{"compound": "In5Ti2", "space_group": "P4/mbm, No. 127", "system": "dilute solid solution of silicon", "method": "r²SCAN", "remark": "it replaces In; with a chemical potential of -0.24 eV for the replaced atom", "heat of solution with respect to the pure elemental solute [eV]": -0.06}
{"compound": "Hg2TlKF8", "space_group": "P2/m, No. 10", "method": "HSE06", "calculated direct gap Eg^dir [eV]": 3.62, "calculated Eg (with SOC) [eV]": 3.24, "calculated lowest direct energy gap with spin–orbit effects [eV]": 3.53}
{"compound": "CsUIrO6", "space_group": "Imma", "method": "HSE06", "calculated direct gap Eg^dir [eV]": 1.14}
{"compound": "BaAg6Se4", "space_group": "I4/mmm", "method": "r²SCAN", "DOS at EF [per eV per atom]": 0.010}
{"compound": "low carnegieite (AlNaSiO4)", "system": "H interstitial", "method": "r2SCAN with HSE06 band edges", "(1+/1-) charge transition level above the VBM [eV]": 4.63, "(1+/1-) charge transition level below the CBM [eV]": 1.89}
{"compound": "Tl2HgPuCl6", "space_group": "R3", "method": "r2SCAN+U", "avg. Bader charge (Tl) [e]": 0.78, "avg. Bader charge (Hg) [e]": 0.04, "avg. Bader charge (Pu) [e]": 2.29, "avg. Bader charge (Cl) [e]": -0.65}
{"compound": "FePtP2", "space_group": "P2_1/m, No. 11", "method": "r²SCAN", "net magnetization [Bohr magnetons per atom]": 0.12}
{"compound": "BiSr8Sb5", "space_group": "I-4, No. 82", "method": "r2SCAN+rVV10", "electron occupation of the 5p subshell per antimony atom": 4.8, "antimony 5p band centre (filled states only, Fermi level at zero) [eV]": -1.02}
{"compound": "ZnMgSe2", "space_group": "I-42d, No. 122", "method": "r²SCAN", "hole conductivity effective mass (directional harmonic mean) [mₑ]": 0.419, "total energy with respect to the P-4m2 structure [meV per atom]": -4.21}
{"compound": "C11H15NO2", "space_group": "P2_1, No. 4", "method": "r2SCAN+rVV10", "energy above the convex hull [meV per atom]": 141, "cohesive energy [eV atom⁻¹]": 4.72, "ρ [g/cc]": 1.35}
{"compound": "Bi2NdO4I", "space_group": "P4/mmm, No. 123", "system": "antisite Bi on the Nd sublattice", "method": "r2SCAN with HSE06 band edges", "remark": "further charges may be stable", "E_ZPL (electron capture, initial charge +1) [eV]": 1.80, "reorganisation energy λ for electron capture by a centre of charge +1 [eV]": 0.59, "average phonon energy for electron capture in charge state +1 [meV]": 61, "HR factor S, lower limit (e⁻ capture, charge state +1)": 9.7, "classical activation energy for non-radiative electron capture by a centre of charge +1 [eV]": 0.62, "PL peak position for radiative electron capture by the +1 charge state [eV]": 1.21}
{"compound": "LaAsTe", "space_group": "Pnma", "system": "holes", "method": "HSE06 with spin–orbit coupling", "Seebeck coefficient α for a doping density of 1e+18/cm³ at 600 K [μV K⁻¹]": 177, "Seebeck coefficient α for a doping density of 1e+19/cm³ at 600 K [μV K⁻¹]": 368, "Seebeck coefficient α for a doping density of 1e+20/cm³ at 600 K [μV K⁻¹]": 191, "Seebeck coefficient α for a doping density of 1e+21/cm³ at 600 K [μV K⁻¹]": 47}
{"compound": "CdCu2GeSe2Te2", "space_group": "C2, No. 5", "method": "PBE0", "calculated energy of the lowest unoccupied state relative to the highest occupied state [eV]": 1.405}
{"compound": "InNiPt2", "space_group": "P4/mmm, No. 123", "method": "r²SCAN", "normalized volume derivative of the magnetic moment, (V/M)(dM/dV)": 1.42, "bulk modulus under hydrostatic loading [GPa]": 199}
{"compound": "CaLa2Rh4Sn3", "space_group": "P-4m2", "method": "r²SCAN", "unscreened plasma energy of the conduction electrons [eV]": 3.03, "minimum unscreened ħω_p over polarizations [eV]": 2.56, "first (lowest) plasmon energy [eV]": 13.08, "total solar absorptance of an opaque surface [%]": 47, "fraction of daylight transmitted by a 10-nm-thick film [%]": 23, "spectral width of the hyperbolic regime [eV]": 0.00}
{"compound": "α-Ir2CeSi2", "method": "r²SCAN", "C11 [GPa]": 310, "C12 [GPa]": 128, "C13 [GPa]": 78.8, "C33 [GPa]": 248, "C44 [GPa]": 122, "C66 [GPa]": 153}
{"compound": "Zn5Cu7La", "space_group": "Imm2, No. 44", "method": "r²SCAN", "bulk resistivity times mean free path along the axis where the product is largest [×10⁻¹⁶ Ω m²]": 15.1}
{"compound": "I41/a CaMoO4(112) on Fd-3m Si(111), fit 2", "method": "r2SCAN+rVV10 with HSE06 band edges", "valence band offset of CaMoO4 with respect to Si [eV]": -4.07, "conduction band offset of CaMoO4 with respect to Si [eV]": -0.363}
{"compound": "Si–Al–O glass (25.5 at.% Si, 9.4 at.% Al and 65.1 at.% O)", "method": "r2SCAN+rVV10", "remark": "a learned potential made the glass", "phonon heat capacity Cv(100 K) in the harmonic approximation [kJ/(kg K)]": 0.262, "phonon heat capacity Cv(150 K) in the harmonic approximation [kJ/(kg K)]": 0.417, "phonon heat capacity Cv(200 K) in the harmonic approximation [kJ/(kg K)]": 0.548, "phonon heat capacity Cv(250 K) in the harmonic approximation [kJ/(kg K)]": 0.657, "phonon heat capacity Cv(300 K) in the harmonic approximation [kJ/(kg K)]": 0.749, "phonon heat capacity Cv(400 K) in the harmonic approximation [kJ/(kg K)]": 0.887}
{"compound": "2H-CuScO2", "system": "+4.5% shear strain between [11-20] and [1-100]", "method": "HSE06", "calculated band-gap energy [eV]": 3.61, "experiment": "unstrained CuScO2 (phase not stated): optical gap = 3.3 eV"}
{"compound": "AlInSc2N4", "space_group": "P2/m, No. 10", "system": "+2.4% uniaxial strain along [100]", "method": "PET-OMAD-S (machine-learned potential)", "volume [Å³ per atom]": 11.0}
{"compound": "HoCrTeO6", "space_group": "P-31c", "method": "r2SCAN+U", "m*_DOS (electrons) [mₑ]": 0.86, "conduction band effective density of states Nc at 300 K [cm⁻³]": 2e+19, "E(next same-spin CB) − E(lowest CB) [eV]": 0.00, "effective mass of holes [mₑ]": 4.4, "mdh* [mₑ]": 5.4, "Nv at 300 K [cm⁻³]": 3.2e+20}
{"compound": "triclinic RuP4", "system": "substitutional Si on the P site, site 2i at 0.21 0.7 0.88", "method": "r2SCAN with HSE06 band edges", "number of unpaired electrons in the 0 charge state": 1, "number of unpaired electrons in the -1 charge state": 0.00}
{"compound": "CeNiP2", "space_group": "I-4m2", "method": "r²SCAN", "volume [Å³ per atom]": 17.1}